First-principles data

Formula  Space group  System  Method  Remark  Substitution energy [eV]
Cd4ZnSTe4  Cm  point defect Br_Te (site 2 of 4), 1 in 12  PBEsol  doubtful  0.29
Ba2Pd4AuGe3  P-4m2  point defect Hg_Au, 1 in 4  r²SCAN+SOC  doubtful: it includes the strain energy of another functional's geometry  -0.12
HfZrTi2N4  P4mm  point defect Nb_Ti (site 2 of 2), 1 in 8  TM  doubtful: it includes the strain energy of another functional's geometry  1.20
Ba2Ru7O18  P-1  point defect Sn_Ru (site 4 of 4), 1 in 7  r²SCAN+D3(BJ)-ATM  doubtful: it includes the strain energy of another functional's geometry  -1.70
KInBr3  P-3  point defect Tl_In (site 2 of 2), 1 in 8  PBEsol  -  0.75
CdIn2O4  I41/amd  point defect Ta_Cd, 1 in 4  PET-OMAD-S (machine-learned potential)  -  -0.72
Ca2MgCu2  P-3m1  Pb substituting for Mg, 1 in 6  HSE06  -  -0.18
V3Ru5  Pbam  Fe substituting for V (8-fold site), 1 in 12  r²SCAN  -  1.18
Nb2Fe3Co  P63/mmc  point defect Zn_Fe, 1 in 18  r²SCAN+rVV10  doubtful: it includes the strain energy of another functional's geometry  0.03
Pd2SnP  Pnma  point defect As_P, 1 in 8  SevenNet-l3i5 (machine-learned potential)  -  0.10
MgPd4In3  I4/mmm  point defect Cd_Mg, 1 in 4  r²SCAN  -  0.68
luzonite Cu3AsS4  -  point defect Pt_Cu (site 1 of 2), 1 in 12  PBEsol  -  0.93
Ta5Mo  C2/m  point defect Hf_Ta (site 3 of 3), 1 in 20  SevenNet-0 (machine-learned potential)  -  0.39
In3BiTe4  Pmmn  point defect Mg_In (site 2 of 2), 1 in 12  r²SCAN  -  -1.12
Nb2AlC MAX phase  -  point defect Y_Nb, 1 in 16  r²SCAN+D3(BJ)-ATM+SOC  doubtful: it includes the strain energy of another functional's geometry  0.95
Ge2As2Te5  P-3m1  point defect Sb_As, 1 in 8  HSE06  doubtful: it includes the strain energy of another functional's geometry  -0.34
ordered InSe0.75S0.25  Imm2  point defect As_Se (site 1 of 3), 1 in 12  HSE06+D3(BJ)  -  2.07
Ta2Ni3Zn  P63/mmc  tantalum-site vanadium, 1 in 12  HSE06  doubtful  -2.76
Y2Pd6Sb3  P31m  point defect Ge_Sb, 1 in 9  r²SCAN  -  -0.30
GdTaO4  P2/c  point defect Lu_Gd, 1 in 4  r²SCAN  -  -0.04
ScInTe2  R3m  point defect As_Te (site 1 of 2), 1 in 14  SG4  doubtful: it includes the strain energy of another functional's geometry  0.62
Pd5Ni2  I4/mmm  point defect Li_Ni, 1 in 10  PBEsol  -  -0.41
V10Ge7  P-31m  point defect In_Ge (12-fold site), 1 in 14  HSE06  doubtful: this method may have relaxed the cell to another structure than the given one  1.61
HfTiMoSi6  P2  point defect Ta_Ti, 1 in 4  r²SCAN  -  0.21
BaAu3Ge  C2/m  point defect Zn_Au (4-fold site), 1 in 18  HSE06  -  0.34
face-centered cubic Pd  -  point defect Sb_Pd, 1 in 27  HSE06  doubtful: it includes the strain energy of another functional's geometry  -3.11
Ba4CaInAl5  P-6m2  point defect Si_Al (4-fold site), 1 in 20  r²SCAN  -  -0.16
reidite (ZrSiO4)  I41/a  point defect As_O, 1 in 16  N12  doubtful: it includes the strain energy of another functional's geometry  9.07
Rb2KTlBr4  P2/m  point defect Te_Br (next to 2 K, 3 Rb and 1 Tl), 1 in 16  optB88-vdW  doubtful: it includes the strain energy of another functional's geometry  3.30
ZnAl2O4 spinel  Fd-3m  Zr substituting for Zn, 1 in 8  HSE06  doubtful: it includes the strain energy of another functional's geometry  2.15
WAl5  P6322  point defect As_Al (site 2 of 3), 1 in 40  N12  doubtful: it includes the strain energy of another functional's geometry  0.48
Zr5NbCN5  P4/mmm  Ta substituting for Nb, 1 in 4  r²SCAN+SOC  doubtful: it includes the strain energy of another functional's geometry  0.31